Computed values

alpha-barium pentafluoroaluminate by DFT (r2SCAN) -> largest linear electro-optic coefficient 0.70 pm/V, maximum electro-optic figure of merit n³r 2.29 pm/V, max. EO figure of merit n³r/εr (εr parallel to the field) 0.28 pm/V
CaGeS2 (Pmc21) by DFT (r2SCAN) -> largest linear electro-optic coefficient 7.66 pm/V, maximum electro-optic figure of merit n³r 170 pm/V, max. EO figure of merit n³r/εr (εr parallel to the field) 6.34 pm/V
ordered AgSn0.5Si0.5S2 (Pmn21) by DFT (r2SCAN) -> largest linear electro-optic coefficient 4.67 pm/V, maximum electro-optic figure of merit n³r 99.4 pm/V, max. EO figure of merit n³r/εr (εr parallel to the field) 4.31 pm/V
W3Se2S4 (P3m1) by r²SCAN and r²SCAN+rVV10 -> largest linear electro-optic coefficient 0.65 pm/V, maximum electro-optic figure of merit n³r 7.98 pm/V, max. EO figure of merit n³r/εr (εr parallel to the field) 1.46 pm/V
BaGeB2S6 (P1) by DFT (r2SCAN) -> largest linear electro-optic coefficient 3.61 pm/V, maximum electro-optic figure of merit n³r 48.1 pm/V, max. EO figure of merit n³r/εr (εr parallel to the field) 4.87 pm/V
Na3O3SV (R3c) by DFT (r2SCAN) -> largest linear electro-optic coefficient 2.20 pm/V, maximum electro-optic figure of merit n³r 11.5 pm/V, max. EO figure of merit n³r/εr (εr parallel to the field) 1.72 pm/V
defect chalcopyrite magnesium gallium selenide by r²SCAN and r²SCAN+rVV10 -> largest linear electro-optic coefficient 3.45 pm/V, maximum electro-optic figure of merit n³r 49.6 pm/V, max. EO figure of merit n³r/εr (εr parallel to the field) 5.77 pm/V
ordered ZnSe0.75S0.25 (P-43m) by DFT (r2SCAN) -> largest linear electro-optic coefficient 2.62 pm/V, maximum electro-optic figure of merit n³r 39.9 pm/V, max. EO figure of merit n³r/εr (εr parallel to the field) 4.31 pm/V, index of refraction (n) 2.481
AsO8Sc2V (I-4m2) by DFT (r2SCAN) -> largest linear electro-optic coefficient 2.47 pm/V, maximum electro-optic figure of merit n³r 19.7 pm/V, max. EO figure of merit n³r/εr (εr parallel to the field) 0.97 pm/V
rubidium tetrafluoroberyllate (Pnma) by DFT (r2SCAN) -> largest linear electro-optic coefficient 0.00 pm/V, maximum electro-optic figure of merit n³r 0.00 pm/V, max. EO figure of merit n³r/εr (εr parallel to the field) 0.00 pm/V
cesium gold sulfide Cs4Au6S5 (P31m) by r²SCAN and r²SCAN+rVV10 -> largest linear electro-optic coefficient 2.94 pm/V, maximum electro-optic figure of merit n³r 21.4 pm/V, max. EO figure of merit n³r/εr (εr parallel to the field) 3.80 pm/V
BeCu2S4Si (I-42m) by DFT (r2SCAN) -> largest linear electro-optic coefficient 0.55 pm/V, maximum electro-optic figure of merit n³r 8.80 pm/V, max. EO figure of merit n³r/εr (εr parallel to the field) 1.06 pm/V
HfZrSi2O8 (I-4m2) by DFT (r2SCAN) -> largest linear electro-optic coefficient 0.16 pm/V, maximum electro-optic figure of merit n³r 1.23 pm/V, max. EO figure of merit n³r/εr (εr parallel to the field) 0.10 pm/V
SbSeS5 (P1) by r²SCAN and r²SCAN+rVV10 -> largest linear electro-optic coefficient 15.7 pm/V, maximum electro-optic figure of merit n³r 228 pm/V, max. EO figure of merit n³r/εr (εr parallel to the field) 26.9 pm/V
K2O12P4Zn (Cc) by DFT (r2SCAN) -> largest linear electro-optic coefficient 1.16 pm/V, maximum electro-optic figure of merit n³r 4.45 pm/V, max. EO figure of merit n³r/εr (εr parallel to the field) 0.49 pm/V
Al5P3S3 (Pmm2) by DFT (r2SCAN) -> largest linear electro-optic coefficient 1.11 pm/V, maximum electro-optic figure of merit n³r 15.7 pm/V, max. EO figure of merit n³r/εr (εr parallel to the field) 1.81 pm/V